Simulation summary

Q: What does r2SCAN give for ZrHfSi2 (zirconium hafnium silicide) (P2_1/m, monoclinic)?
A: The unit cell volume (8 atoms) is 138.3 Å³.

Q: What does r2SCAN give for GeTeO5 (P-1, triclinic)?
A: The unit cell volume is 174.3 Å³ and the number of formula units Z is 2.

Task: estimate the rSCAN result for ZnSe (zinc selenide) (Fm-3m, cubic).
Answer: unit cell volume (8 atoms) 149.8 Å³

Task: estimate the PBEsol result for LaCrTeO6 (P-31m, trigonal).
Answer: unit cell volume (Z = 2) 244.1 Å³

Q: What does r2SCAN give for Al2N (aluminum nitride) (P3m1, trigonal)?
A: The unit cell volume is 991.4 Å³ and the number of formula units Z is 26.

Task: estimate the r2SCAN result for Ba2ZrPbO6 (barium zirconium lead oxide) (Fm-3m, cubic).
Answer: unit cell volume 611.8 Å³, number of formula units Z 4 and volume per atom 15.29 Å³

Q: What does r2SCAN+rVV10 give for T-type Yb2S3?
A: The unit cell volume is 1944 Å³ and the number of formula units Z is 16.

Q: What does HSE06 give for LiLuS2 (lithium lutetium sulfide) (R-3m, rhombohedral)?
A: The unit cell volume (hexagonal axes, 12 atoms) is 233.4 Å³.

Task: estimate the PBE result for Pd2SeTe (P-6m2, hexagonal).
Answer: unit cell volume (4 atoms) 81.76 Å³

Task: estimate the r2SCAN result for Sc2PdSi (scandium palladium silicide) (P2_1/m, monoclinic).
Answer: unit cell volume (Z = 2) 150.5 Å³

Task: estimate the r2SCAN result for Ag2InGaTe4 (silver indium gallium telluride) (I-42m, tetragonal).
Answer: unit cell volume 516.5 Å³ and number of atoms in the cell 16

Task: estimate the SevenNet-0 (machine-learned potential) result for LaYGa2O6 (P4/mmm).
Answer: unit cell volume 116.5 Å³ and number of atoms in the cell 10